Computed values

Crystal	Space group	Functional	Result
Ba1 Hf1 O6 Sn1 Sr1	F-43m	PBEsol	unit cell volume 555.5 Å³; number of atoms in the cell 40; volume per atom 13.89 Å³
wurtzite SnC	-	revTPSS	unit cell volume (Z = 2) 64.74 Å³
Cs2CaCd2S4	C2/m	PBEsol	cell volume 503.7 Å³; number of atoms in the cell 18
S1 Se1 Ti1	R3m	PBE+D3(BJ)	unit cell volume (hexagonal axes, 9 atoms) 178.0 Å³; volume per atom 19.78 Å³
tetragonal SrSnO3	I4/mcm	HSE06	unit-cell volume (Z = 4) 263.6 Å³
Cd1 S1 Te1 Zn1	Cc	HSE06	unit cell volume (16 atoms) 430.2 Å³
B2 AgCd	-	PBEsol	unit-cell volume 36.36 Å³; number of formula units Z 1; volume per atom 18.18 Å³
Ag2 Ca2 S1 Se4 Zr1	Cm	PBEsol	unit cell volume 452.0 Å³; number of atoms in the cell 20
Co7 Cu1 Zr4	R-3m	r2SCAN	cell volume V (hexagonal axes) 509.0 Å³; number of formula units Z 3
Cs2 F4 Hf1 I2	I4/mmm	PBEsol	cell volume V (18 atoms) 591.8 Å³
WMoN2	P3m1	LDA	unit cell volume 156.6 Å³; number of formula units Z 4
Heusler MgNi2In	-	PBEsol	cell volume V (Z = 4) 226.7 Å³